## Mo2Se3S [#156], vanadium replacing Mo, Wyckoff position 1a (0, 0, 0)
r2SCAN+rVV10 with HSE06 band edges results
trap level Et − Ev (-/0): 0.09 eV
trap depth Ec − Et (-/0): 1.13 eV

## AlAs, Va(Al)-O(As) pair
HSE results
trap level Et − Ev (0/+): 0.16 eV
trap depth Ec − Et (0/+): 1.93 eV
trap level Et − Ev (-/0): 0.72 eV
trap depth Ec − Et (-/0): 1.37 eV
trap level Et − Ev (2-/-): 1.07 eV
trap depth Ec − Et (2-/-): 1.02 eV

## MoErO4Cl [#12], Cl(O) defect, crystallographic position 8j, x/a = 0.2, y/b = 0.31, z/c = 0.15
r2SCAN with HSE06 band edges results
remark: further charges may be stable; 4f levels left out
trap level Et − Ev (0/+): 2.36 eV
trap depth Ec − Et (0/+): 1.40 eV

## Al2Ag2Te3S [#5], N(Te) defect, Wyckoff position 2a (0, 0.7, 0)
DD-RSH-CAM results
trap level Et − Ev (-/0): 0.07 eV
trap depth Ec − Et (-/0): 2.47 eV

## MgCaB14 [#74], Al(B) defect, crystallographic position 16j, x/a = 0.16, y/b = 0.06, z/c = 0.84
DD-RSH-CAM results
trap level Et − Ev (0/+): 0.38 eV
trap depth Ec − Et (0/+): 1.43 eV

## NdB3O6 [C2/c], Co on Nd's site
HSE results
remark: 4f levels left out
trap level Et − Ev (0/+): 0.39 eV
trap depth Ec − Et (0/+): 6.99 eV
trap level Et − Ev (-/0): 1.01 eV
trap depth Ec − Et (-/0): 6.38 eV
trap level Et − Ev (2-/-): 5.63 eV
trap depth Ec − Et (2-/-): 1.75 eV

## 4H-SiC [#186], N(C)-Mg(Si) pair
r²SCAN results
trap level Et − Ev (0/+): 0.03 eV
trap level Et − Ev (-/0): 0.42 eV

## ZnCdTe2 [#8], Cd(i) defect
r2SCAN+rVV10 with HSE06 band edges results
trap level Et − Ev (+/2+): 0.72 eV
trap depth Ec − Et (+/2+): 1.12 eV
trap level Et − Ev (0/+): 1.00 eV
trap depth Ec − Et (0/+): 0.84 eV

## m-HfO2, Zr(Hf)-C(O) pair
HSE results
trap level Et − Ev (3+/4+): 2.61 eV
trap depth Ec − Et (3+/4+): 3.08 eV
trap level Et − Ev (+/3+): 2.84 eV
trap depth Ec − Et (+/3+): 2.85 eV
trap level Et − Ev (2-/+): 2.97 eV
trap depth Ec − Et (2-/+): 2.72 eV

## ZnLa2BaS5 [#140], H(i) defect
r2SCAN with HSE06 band edges results
trap level Et − Ev (-/+): 1.92 eV
trap depth Ec − Et (-/+): 0.41 eV

## Mg3ZnO4 [Pmmm], O vacancy, site 2s at 0.5 0 0.24
HSE results
remark: further charges may be stable
trap level Et − Ev (+/2+): 2.28 eV
trap depth Ec − Et (+/2+): 2.60 eV
trap level Et − Ev (0/+): 2.72 eV
trap depth Ec − Et (0/+): 2.16 eV

## 2H-WS2, Cl(i) defect
r2SCAN+rVV10 with HSE06 band edges results
trap level Et − Ev (-/+): 0.40 eV
trap depth Ec − Et (-/+): 1.17 eV

## BaAgSeF [P4/nmm], F on Se's site
r2SCAN with HSE06 band edges results
remark: further charges may be stable
trap level Et − Ev (-/+): 1.18 eV
trap depth Ec − Et (-/+): 1.09 eV

## arsenopyrite-type FeSbS, As(S) defect
r2SCAN with HSE06 band edges results
trap level Et − Ev (-/0): 0.60 eV
trap depth Ec − Et (-/0): 0.71 eV

## clinoenstatite (MgSiO3) [#14], Cl(O) defect, atomic position 4e: 0.13, 0.02, 0.74
r2SCAN with HSE06 band edges results
trap level Et − Ev (0/+): 5.35 eV
trap depth Ec − Et (0/+): 1.37 eV
trap level Et − Ev (-/0): 5.43 eV
trap depth Ec − Et (-/0): 1.29 eV

## β-Si3N4 [P63/m], Ge on Si's site next to Mg on Si's site
r²SCAN results
remark: Ge_Si–Mg_Si(-2) is lower with its parts further apart; Ge_Si–Mg_Si(-4) has rearranged away from the named sites; some electrons of Ge_Si–Mg_Si(-4) may be the host's own; Ge_Si–Mg_Si(-4) may not be converged
trap level Et − Ev (4-/2-): 4.64 eV

## sillimanite (Al2SiO5), Al(i) defect
r2SCAN with HSE06 band edges results
remark: further charges may be stable
trap level Et − Ev (2+/3+): 4.51 eV
trap depth Ec − Et (2+/3+): 2.56 eV

## Ba4Sb6O19 [#197], La(Ba) defect
HSE results
remark: further charges may be stable
trap level Et − Ev (0/+): 2.73 eV
trap depth Ec − Et (0/+): 0.05 eV

## LaAg3P2S8 [C2/c], Sr on Ag's site, site 8f at 0.15 0.11 0.77
HSE results
trap level Et − Ev (-/+): 2.26 eV
trap depth Ec − Et (-/+): 0.78 eV

## TaLiO3 [#62], Mg(Li) defect
r2SCAN with HSE06 band edges results
remark: further charges may be stable
trap level Et − Ev (0/+): 4.23 eV
trap depth Ec − Et (0/+): 0.01 eV

## CuAuGa2O4 [P-6m2], interstitial H
HSE results
trap level Et − Ev (0/+): 0.86 eV
trap depth Ec − Et (0/+): 0.64 eV

## K3B6O10Br [#160], Va(Br) defect
DD-RSH-CAM results
trap level Et − Ev (0/+): 6.02 eV
trap depth Ec − Et (0/+): 2.82 eV
trap level Et − Ev (-/0): 7.70 eV
trap depth Ec − Et (-/0): 1.14 eV

## Al2Ge2O7 [#15], Cl(O) defect, atomic position 4e: 0, 0.67, 0.25
HSE results
remark: further charges may be stable
trap level Et − Ev (-/+): 4.15 eV
trap depth Ec − Et (-/+): 1.47 eV

## Y2SrS4 [#62], Zr(Y) defect, multiplicity 4, Wyckoff letter c, fractional position 0.08, 0.25, 0.9
r2SCAN with HSE06 band edges results
remark: further charges may be stable
trap level Et − Ev (0/+): 2.26 eV
trap depth Ec − Et (0/+): 0.50 eV

## delta′-SrSiO3, N(O) defect, atomic position 4e: 0.32, 0.06, 0.54
HSE results
trap level Et − Ev (2+/3+): 0.95 eV
trap depth Ec − Et (2+/3+): 5.56 eV
trap level Et − Ev (-/0): 2.15 eV
trap depth Ec − Et (-/0): 4.36 eV

## GaAl3Sb4 [P-43m], C on Sb's site
HSE results
trap level Et − Ev (-/0): 0.04 eV
trap depth Ec − Et (-/0): 1.08 eV

## Bi2GeO5 [#36], Sn(Bi) defect
HSE results
trap level Et − Ev (-/+): 2.32 eV
trap depth Ec − Et (-/+): 1.47 eV

## rutile TiO2 [P42/mnm], Al on Ti's site
DD-RSH-CAM results
trap level Et − Ev (-/0): 1.00 eV
trap depth Ec − Et (-/0): 3.07 eV

## ScY2N3 [#164], Zr(Sc) defect
r2SCAN with HSE06 band edges results
remark: further charges may be stable; Its formation energy is below zero at every Fermi level, so either the crystal takes up this defect in bulk, or a competing phase that would limit it isn't listed
trap level Et − Ev (0/+): 0.99 eV
trap depth Ec − Et (0/+): 0.00 eV

## reidite (ZrSiO4) [#88], F(O) defect
r2SCAN with HSE06 band edges results
remark: further charges may be stable
trap level Et − Ev (0/+): 4.76 eV
trap depth Ec − Et (0/+): 1.22 eV

## h-BN, C(B)-C(B) pair
PBE0 results
trap level Et − Ev (+/2+): 2.45 eV
trap level Et − Ev (0/+): 4.19 eV
trap level Et − Ev (-/0): 5.61 eV

## Ba2SiSe4 [#11], Se(Si) defect
r2SCAN+rVV10 with HSE06 band edges results
remark: further charges may be stable
trap level Et − Ev (+/2+): 0.42 eV
trap depth Ec − Et (+/2+): 2.83 eV
trap level Et − Ev (0/+): 0.44 eV
trap depth Ec − Et (0/+): 2.81 eV
trap level Et − Ev (2-/0): 1.68 eV
trap depth Ec − Et (2-/0): 1.57 eV